Calculated properties

| compound | space group | functional | average electron effective mass [mₑ] |
|---|---|---|---|
| CuTiPS₅ | P1̄ | r2SCAN+rVV10 | 1.60 |